Computed values

Co₂AlSi₂ in P-3m1, #164, Ru substitutional on Al (Ru_Al), 1 out of 6; HSE06; density of states N(E) averaged over approximately E_F ± 0.4 eV: 0.231 states/eV per atom; spin polarization near E_F: -8.98 %; net μ_spin per cell: 3.628 Bohr magnetons; highest spin moment of any atom: 1.548 Bohr magnetons